crystal & symmetry & method & R at λ = 450 nm [%] & R at λ = 550 nm [%] & R at λ = 633 nm [%] & R at λ = 650 nm [%] \\
\hline
UFe2Ni & P4/mmm & DFT-r2SCAN & 51 & 56 & 59 & 60 \\
PtAgAu2 & Cmmm & DFT-r2SCAN & 56 & 59 & 63 & 63 \\
SrCaAg2Bi2 & P-3m1 & r2SCAN+rVV10 & 58 & 57 & 50 & 49 \\
Ba2Pt2Ag & Immm & DFT-r2SCAN & 41 & 45 & 43 & 43 \\
CePd3In2 & Pnma & DFT-r2SCAN & 48 & 47 & 52 & 53 \\
TlAuBr3 & Cmc21 & r2SCAN+rVV10 & 16 & 20 & 21 & 22 \\
CoRh4ZnGa2 & P4/mmm & DFT-r2SCAN & 54 & 55 & 57 & 56 \\
Mg2Au5 & C2/c & DFT-r2SCAN & 66 & 79 & 82 & 82 \\
Y4Pd15In & P4/mmm & DFT-r2SCAN & 57 & 52 & 48 & 47 \\
LaNi2As2 & I4/mmm & DFT-r2SCAN & 46 & 40 & 54 & 56 \\
LaY2MgO & P4/mmm & DFT-r2SCAN & 57 & 63 & 54 & 53 \\
BiNiTe & Pmn2_1 & DFT-r2SCAN & 57 & 59 & 57 & 57 \\
TiW7 & Im-3m & DFT-r2SCAN & 53 & 56 & 60 & 61 \\
ScMg3Cu4 & P4/mmm & DFT-r2SCAN & 55 & 68 & 72 & 72 \\
NiAuO2 & P6_3/mmc & r2SCAN+U & 21 & 15 & 22 & 23 \\
YWMnSi2 & I-4m2 & DFT-r2SCAN & 44 & 49 & 50 & 51 \\
Mg2AgIn2 & Amm2 & DFT-r2SCAN & 84 & 83 & 79 & 78 \\
Ca2Au6Sn3 & P-62m & DFT-r2SCAN & 48 & 64 & 62 & 63 \\
Ca3Au9Sn2 & Immm & DFT-r2SCAN & 62 & 68 & 70 & 71 \\
NiSbF & Pmmn & DFT-r2SCAN & 47 & 49 & 49 & 50 \\
SrRhGa6 & P4/mmm & DFT-r2SCAN & 53 & 58 & 63 & 63 \\
Sc3Rh7P4 & C2/m & DFT-r2SCAN & 48 & 52 & 52 & 52 \\
MnSnO4 & I-4m2 & r2SCAN+U & 21 & 15 & 21 & 25 \\
Pt6AgZn10 & P-31m & DFT-r2SCAN & 55 & 64 & 76 & 78 \\